DFT results

compound & space group & method & remark & result \\
\hline
Pb2SnNbO6 & P4/mmm, tetragonal & MACE-MPA-0 (machine-learned potential) & - & unit cell volume (10 atoms) 140.2 Å³ \\
CeHICl & P6_3mc, hexagonal & r²SCAN+rVV10 & - & volume of the unit cell (Z = 2) 203.4 Å³ \\
BaSrSbCl & R3m & PBEsol & - & cell volume (hexagonal axes, Z = 3) 429.2 Å³ \\
Mo3S4Se2 & Cm, monoclinic & HSE06+D3 & - & cell volume V (18 atoms) 332.2 Å³ \\
Cs3FI2 & P-3m1, trigonal & HSE06 & - & unit cell volume (Z = 1) 280.1 Å³ \\
Pb3CdSn2Se6 & Cmmm & r2SCAN & - & unit-cell volume (Z = 2) 666.9 Å³ \\
Cu2MgSnS2Se2 & C2, monoclinic & HSE06 & - & conventional cell volume (16 atoms) 360.6 Å³ \\
Sr2ZnN2 & I4/mmm, tetragonal & SevenNet-0 (machine-learned potential) & - & volume of the conventional unit cell 194.6 Å³; number of formula units Z 2 \\
SrRu2Ga3 & Cmcm, orthorhombic & r2SCAN & - & unit cell volume (24 atoms) 451.9 Å³ \\
Ti3TaIn2 & P-3m1, trigonal & PET-MAD-S 1.6 (machine-learned potential) & - & cell volume V 109.5 Å³; number of formula units Z 1 \\
LiFeO3 & Pnna, orthorhombic & PBEsol & not the ground state & cell volume V (20 atoms) 178.3 Å³ \\
SrAl2P2 & P6_3/mmc, hexagonal & r2SCAN & - & unit-cell volume 228.0 Å³; number of atoms in the cell 10; volume per atom 22.80 Å³ \\
MgSn3 & Cmmm, orthorhombic & PBEsol & - & volume of the unit cell (8 atoms) 200.2 Å³ \\
Ti2RuFe2IrGa2 & P-4m2 & PBEsol & - & unit cell volume (8 atoms) 103.6 Å³ \\
Ta8Pb & I4/mmm & HSE06 & - & volume of the conventional unit cell (Z = 2) 337.1 Å³; volume per atom 18.73 Å³ \\
Bi2Te3 & R-3m, rhombohedral & PBEsol+D3 & - & cell volume (hexagonal axes) 486.6 Å³; number of atoms in the cell 15; volume per atom 32.44 Å³ \\
α-Ni2P2O7 & - & r²SCAN+U & - & conventional cell volume 473.4 Å³; number of formula units Z 4 \\
Hf5BN4 & I4/m, tetragonal & r²SCAN+rVV10 & - & unit cell volume (20 atoms) 239.0 Å³; volume per atom 11.95 Å³ \\
WTa2S2Se4 & P3m1 & r²SCAN+D3(BJ) & - & unit-cell volume 191.5 Å³; number of atoms in the cell 9 \\
LuSb2O4Cl & P4/mmm, tetragonal & MACE-MPA-0 (machine-learned potential) & - & volume of the unit cell (Z = 1) 121.8 Å³ \\
BaAg2Pb2 & I4/mmm, tetragonal & PBEsol & - & cell volume V 280.1 Å³; number of formula units Z 2 \\
BiAlPAs & Cm, monoclinic & r2SCAN & - & unit cell volume 436.5 Å³; number of formula units Z 4 \\
Ti2S & P6_3/mmc, hexagonal & mBEEF & - & volume of the unit cell (Z = 2) 95.63 Å³ \\
In2GaAlO6 & P-6m2, hexagonal & MACE-MPA-0 (machine-learned potential) & - & volume of the conventional unit cell (10 atoms) 116.3 Å³ \\
GaSnO2 & R-3m, rhombohedral & PBEsol & - & unit cell volume (hexagonal axes) 159.5 Å³; number of formula units Z 3 \\
Lu3NbO7 & Cmcm, orthorhombic & r2SCAN & - & cell volume V 552.9 Å³; number of atoms in the cell 44; volume per atom 12.57 Å³ \\
TiMo2 & I4/mmm & r2SCAN & - & cell volume (Z = 2) 94.50 Å³ \\
β-HgS & F-43m, cubic & HSE06+D3(BJ) & - & cell volume V 200.4 Å³; number of formula units Z 4 \\
La2NSeF & C2/m, monoclinic & r2SCAN & - & volume of the conventional unit cell 442.4 Å³; number of formula units Z 4; volume per atom 22.12 Å³ \\
AuCuSeS3 & P2_1/m, monoclinic & r2SCAN & - & unit cell volume (12 atoms) 246.7 Å³ \\
TbFe5Sn & Pnma, orthorhombic & PBE & - & volume of the unit cell (28 atoms) 424.5 Å³ \\
Li2LaInO4 & I-42m, tetragonal & HSEsol & - & unit-cell volume (16 atoms) 193.8 Å³; volume per atom 12.11 Å³ \\